crystal; space group; method; electronic DOS in a window of about ±0.2 eV centered on the Fermi energy [states/eV per atom]; spin polarisation in the vicinity of the Fermi level [%]; largest single-site spin moment (m_max) [μB]
Ba2 Ca1 Ru1 Se6; No. 87; PBEsol; 0.751; -11.36; 0.159